Calculated properties

When FeNi2CuN in P4/mmm is calculated with MACE-MPA-0 (machine-learned potential), the cell volume V is 53.19 Å³, the number of formula units Z is 1 and the volume per atom is 10.64 Å³.
We ran PBEsol on NiIn2S4 thiospinel and found that its cell volume V is 1115 Å³ and its number of formula units Z is 8.
We ran r²SCAN on PdCuAg3Au3 in C2 and found that its cell volume V (16 atoms) is 262.4 Å³.
We ran r²SCAN on V5Cr in Cmmm and found that its cell volume V is 156.4 Å³ and its number of atoms in the cell is 12.